r2SCAN meta-GGA predicts that Dy5Y3Pt2Al2 (space group F-43m) (remark: 4f moments left out) has a magnetic moment of 0.00 μB per formula unit.
DFT (PBE) gives Sc3Ni2GeSi2 (space group Cmcm) a magnetic moment of 0.00 μB per formula unit.
r²SCAN+rVV10 gives PtOsSc2 (space group No. 225) a magnetic moment of 0.00 μB per formula unit.
r²SCAN+rVV10 gives Zr5Cs4O12 (space group No. 194) a magnetic moment of 0.00 μB per formula unit.
DFT (PBEsol) predicts that Ti4La4SrO15 (space group No. 165) has a magnetic moment of 0.00 μB per formula unit.
vdW-DF gives Ba3SrV2O8 (space group Amm2) (remark: doubtful: the result may owe much to the strain of another method's geometry; another spin order may be lower) a magnetic moment of 1.81 μB per formula unit.
r²SCAN+rVV10 predicts that orthorhombic caustic soda has a magnetic moment of 0.00 μB per formula unit.
revPBE gives Ba2MnHgS4 (space group P4/mmm) (remark: another spin order may be lower) a magnetic moment of 4.27 μB per formula unit.
r²SCAN+U predicts that Al4Ga3MnO12 (space group No. 2) has a magnetic moment of 0.00 μB per formula unit.
vdW-DF2 predicts that rock-salt vanadium(III) nitride (space group No. 225) (remark: in its own antiferromagnetic order) has a magnetic moment of 0.00 μB per formula unit.
r2SCAN meta-GGA predicts that MnTiP (space group No. 62) has a magnetic moment of 2.02 μB per formula unit.
HSE06 hybrid DFT predicts that Ni3MnF8 (space group No. 10) (remark: another spin order may be lower) has a magnetic moment of 3.0 μB per formula unit.